Computed values

Compound & Symmetry & System & Functional & Cell volume per atom [Å³ per atom] \\
\hline
SnSi3 & P-4m2 & at 1 GPa & PET-MAD-S 1.6 (machine-learned potential) & 23 \\